DFT (PBEsol) predicts that rhombohedral Sr3Ga3SiGe2H3 (R3, No. 146) has an incompressibility of 53 GPa.
r2SCAN+rVV10 predicts that BiAuTe2 (P3m1) has an incompressibility of 57 GPa.
DFT (r2SCAN) gives TiAgAl2 (P-6m2) an incompressibility of 115 GPa.
DFT (r2SCAN) gives hexagonal La2IrAs2 (P63/mmc, No. 194) an incompressibility of 97 GPa.
r2SCAN+rVV10 predicts that BaPd(SeO3)2 (C2/c) has an incompressibility of 46 GPa.
DFT (PBEsol) gives trigonal ordered Mg0.5Zn0.5O (P3m1, No. 156) (under biaxial strain of -2% in the (0001) plane) an incompressibility of 144 GPa.
DFT (r2SCAN) predicts that hexagonal Lu3AgAu2In3 (P-62m, No. 189) has an incompressibility of 93 GPa.
DFT (PBEsol) predicts that Cu3InGa2O6 (C2/m) has an incompressibility of 154 GPa.
DFT (PBE) predicts that orthorhombic V3O5F (Pmn21, No. 31) has an incompressibility of 192 GPa.
PET-OMAD-S (machine-learned potential) gives pyrite FeS2 (Pa-3) an incompressibility of 168 GPa. Experimentally, it has a bulk modulus of 147.9 GPa (pyrite, from single-crystal elastic constants).
PET-MAD-S 1.6 (machine-learned potential) gives cubic ordered AlAs0.25P0.75 (P-43m, No. 215) an incompressibility of 76 GPa.
DFT (PBEsol) predicts that half-Heusler TiPtGe (F-43m, No. 216) (at 6 GPa) has an incompressibility of 196 GPa.